Calculated properties

Q: What does hybrid DFT (HSE06) give for BiAgSF₂ (Cmcm)?
A: The cell volume is 405.8 Å³ and the number of formula units Z is 4.

Q: What does PET-MAD-S 1.6 (machine-learned potential) give for CaInAs (P63/mmc)?
A: The cell volume (Z = 2) is 152.9 Å³.

Task: estimate the DFT (r2SCAN) result for Sr₂BaTe₃ (P3̄m1).
Answer: cell volume 238.8 Å³, number of atoms in the cell 6 and volume per atom 39.80 Å³

Q: What does r2SCAN+U give for V₇RhSr₁₆O₃₂ (P4/mmm)?
A: The cell volume is 743.7 Å³ and the number of atoms in the cell is 56.

Task: estimate the r2SCAN+rVV10 result for indium(I) iodide (P4/nmm).
Answer: cell volume 146.0 Å³, number of atoms in the cell 4 and volume per atom 36.49 Å³

Q: What does DFT (r2SCAN) give for Ta₄GeB (P4/mcc)?
A: The cell volume (Z = 2) is 181.6 Å³.

Task: estimate the DFT (LDA) result for Pb2SiC (R3m).
Answer: cell volume (hexagonal axes) 274.9 Å³ and number of formula units Z 3

Task: estimate the DFT (LDA) result for Ga₃CoTh (I4mm).
Answer: cell volume 172.0 Å³, number of atoms in the cell 10 and volume per atom 17.20 Å³

Q: What does r2SCAN+rVV10 give for Sb₃Se₄ (C2/m)?
A: The cell volume is 405.9 Å³ and the number of formula units Z is 2.

Q: What does hybrid DFT (HSE06) give for NiCu₈Ca₇O₁₆ (Pmm2)?
A: The cell volume (Z = 1) is 374.7 Å³ and the volume per atom is 11.71 Å³.

Q: What does DFT (r2SCAN) give for HgKN₃O₆ (R3)?
A: The cell volume (hexagonal axes, 33 atoms) is 478.1 Å³ and the volume per atom is 14.49 Å³.

Q: What does MACE-MPA-0+D3(BJ) (machine-learned potential) give for MgGeN₂O₈ (C2/m) (remark: doubtful: it relaxed to a cell whose proportions differ from the given one's by over 8%)?
A: The cell volume (Z = 2) is 247.3 Å³.